{"formula": "rhombohedral CTe7S16", "sg": "R-3m, rhombohedral", "xc": "HSE06+D3", "volume [Å³ per atom]": 21.8}
{"formula": "tetragonal NbPt6Ag", "sg": "P4/mmm, tetragonal", "xc": "r²SCAN", "states at the Fermi level [per eV per atom]": 0.77}